Calculated properties

1T-S2Ti, +2.25% shear strain between [11-20] and [1-100] | r2SCAN+D3(BJ) | near-Fermi-level density of states (DOS, window half-width ≈ 0.2 eV) 0.069 states/eV per atom | E_strained − E_unstrained 1.897 meV atom⁻¹ | τ 1.397 GPa
tetragonal Mn8N (space group I4/mmm, no. 139) | r2SCAN meta-GGA | wavelength of the reflectance dip 480 nm | reflectance at the local minimum of the reflection spectrum 37 %
monoclinic K2SbSe4Y (space group P2/m, no. 10), nitrogen replacing selenium (N(Se)) (next to 1 Sb and 2 Y), 1 in 16 | GGA-PBEsol | computed largest gap near EF 1.427 eV | computed energy separation between the highest filled and lowest empty states 0.000 eV
Na2RuO4 (space group P21/c) | r2SCAN meta-GGA | b-axis electron effective mass 1.4 m₀
tetragonal As4Cu3MgSr2 (space group P-4m2, no. 115) | r2SCAN meta-GGA | volume-normalized absorption cross section of a small nanosphere in water (400–700 nm) 11 μm²/μm³ | volume-normalized absorption cross section of a small nanosphere in water (700–1350 nm) 12 μm²/μm³
chalcopyrite As2MgSi, carbon replacing arsenic (C(As)) | r2SCAN with HSE06 band edges (remark: further charges may be stable) | number of unpaired electrons (q = 0) 1 | number of unpaired electrons (q = -1) 0.00
Pt2Te3 (space group P63/mmc) | r2SCAN+D4 | modulus of elasticity in shear 27 GPa | Young's modulus of elasticity 71 GPa
triclinic BaCuF8Pd2 (space group P-1, no. 2) | r2SCAN meta-GGA | 24 component of the elastic stiffness tensor in Voigt notation -9.6 GPa | 25 component of the elastic stiffness tensor in Voigt notation -5.4 GPa | 26 component of the elastic stiffness tensor in Voigt notation -19.1 GPa | 34 component of the elastic stiffness tensor in Voigt notation -2.1 GPa | 35 component of the elastic stiffness tensor in Voigt notation -18.2 GPa | 36 component of the elastic stiffness tensor in Voigt notation -3.5 GPa
Tl(0001)/La-terminated X1 oxyorthosilicate-type La2SiO5(010) | r2SCAN+rVV10 (remark: this method failed a lab check: a work of adhesion's change between two substrates) | work of separation (WoS) 0.55 J m-2 | metal–substrate work of adhesion Wa (not exceeding 2σ_metal) 0.55 J m-2 | contact angle 80 °
TaIrCo4 (space group F-43m) | HISS | total magnetic moment per atom 1.25 μB/atom
CaO2 (space group C2/c), +1% uniaxial strain along [010] | r2SCAN meta-GGA | static dielectric constant ε0 9.0
hexagonal CaGaIn (space group P6_3mc, no. 186) | r2SCAN meta-GGA | average Bader volume per Ca atom 14.7 Å³ | average Bader volume per In atom 30.3 Å³ | average Bader volume per Ga atom 26.9 Å³
hexagonal As2MnSc6 (space group P-62m, no. 189) | r2SCAN meta-GGA | total magnetic moment per atom 0.17 μB/atom
orthorhombic Au2BaGaGe (space group F222, no. 22) | rev-vdW-DF2 | volume per atom 23.6 Å³/atom
orthorhombic AgCu2PS4 (space group Pmn2_1, no. 31) | r2SCAN meta-GGA | dE_g/dT at 300 K -0.44 meV/K | band gap ZPR -129 meV | band-gap renormalisation ΔEg at T = 300 K -200 meV | change in band gap from 0 to 300 K -71 meV | Tr(ε∞)/3 7.80
orthorhombic Ag2F6O3Ta2 (space group P2_12_12_1, no. 19) | HSE06 hybrid DFT | computed energy band gap 4.82 eV
hexagonal HfPRu (space group P-62m, no. 189) | r2SCAN meta-GGA | volume per atom 14.9 Å³/atom
monoclinic K5NbO5 (space group C2/c, no. 15) | r2SCAN meta-GGA | hole effective mass at 15° from [10−1] 8.2 m₀
La4Ir3Ge (space group Pmm2) | r2SCAN meta-GGA (remark: metallic, and in good metals electrons carry most of the heat) | B/G ratio 4.41 | compressional wave velocity 3.34 km s⁻¹ | transverse acoustic velocity 1.39 km s⁻¹ | average sound speed v_avg 1.57 km s⁻¹ | ΘD 161 K | minimum phonon thermal conductivity 0.40 W m⁻¹ K⁻¹
orthorhombic InLaTe2 (space group Amm2, no. 38) | mBEEF | E_form -1.22 eV atom⁻¹
amorphous Ge36Te64 | r2SCAN+D3 (remark: a learned potential made the glass) | computed band gap Eg excluding band-tail states 0.883 eV
tetragonal Au4Ca2CuGe3 (space group P-4m2, no. 115) | r2SCAN meta-GGA | electric field gradient (EFG) Vzz at calcium nuclei 0.33 ×10²¹ V/m² | η of the EFG at Ca 0.03 | Ca quadrupolar coupling constant CQ (absolute value) 0.328 MHz | position of the highest-frequency peak in the calcium NQR spectrum 0.070 MHz | electric field gradient (EFG) Vzz at copper nuclei 2.65 ×10²¹ V/m² | η of the EFG at Cu 0.00
monoclinic Ca2Li4MgN6Si2 (space group C2/m, no. 12), holes | r2SCAN + spin-orbit coupling | maximum power factor divided by relaxation time at 300 K 18 ×10¹⁰ W/(m K² s) | maximum power factor divided by relaxation time at 600 K 32 ×10¹⁰ W/(m K² s) | maximum power factor divided by relaxation time at 900 K 37 ×10¹⁰ W/(m K² s)
rhombohedral Ag3Cu3Ge6P12Sn4 (space group R3m, no. 160) | HSE06 hybrid DFT | volume per atom 20.0 Å³/atom